Computed values

full matrix elements in PBEsol, on HSE06's bands predicts that B3 beryllium selenide has a μ<sub>p</sub> (full-matrix-element calculation) of 350 cm2/V·s.